DFT results

r²SCAN run on MgYZn2Pb in I-4m2 finished: volume of the conventional unit cell = 215.6 Å³, number of atoms in the cell = 10
r²SCAN run on Ho3Ac(OH)12 in P-6 finished: volume of the unit cell = 255.1 Å³, number of atoms in the cell = 28, volume per atom = 9.110 Å³
PBEsol run on Ti5In in P2/m finished: cell volume = 103.6 Å³, number of formula units Z = 1, volume per atom = 17.26 Å³
SevenNet-0+D3(BJ) (machine-learned potential) run on 3R-WS2 in R3m finished: volume of the conventional unit cell (hexagonal axes, Z = 3) = 156.6 Å³, volume per atom = 17.40 Å³
PBE run on BaNi2GeSn in I4mm finished: volume of the unit cell = 223.7 Å³, number of formula units Z = 2
AM05 run on ordered Si0.5Ge0.125Sn0.375 in Pm finished: unit cell volume = 206.9 Å³, number of atoms in the cell = 8
SevenNet-0 (machine-learned potential) run on WMo2Si6 in C222 finished: unit cell volume = 244.5 Å³, number of atoms in the cell = 18
SevenNet-0 (machine-learned potential) run on Sn4C3O in Cmmm (remark: doubtful: it relaxed to a cell whose proportions differ from the given one's by over 8%) finished: unit cell volume = 238.2 Å³, number of formula units Z = 2
r²SCAN run on Ag6Sn5 in C2/c finished: unit cell volume (Z = 4) = 985.6 Å³, volume per atom = 22.40 Å³
LDA run on Cd3Hg2S5 in I-4m2 finished: unit cell volume = 485.6 Å³, number of formula units Z = 2
PBEsol run on TaPdHg2 in P4/mmm finished: volume of the conventional unit cell = 72.28 Å³, number of formula units Z = 1
r²SCAN run on Au3InSb2 in Cmcm finished: conventional cell volume (Z = 4) = 559.5 Å³